DFT results

Within a photodiode's simulation (drift-diffusion, with HSE06's gap and AMSET on r2SCAN's bands), In7Te10 (R32) is found to have a photodiode cut-off frequency of 5.71 GHz, an efficiency-bandwidth product of 5.711 GHz, a saturation current density J_sat of 732.6 A/cm² and a QE (λ = 405 nm) of 100 %.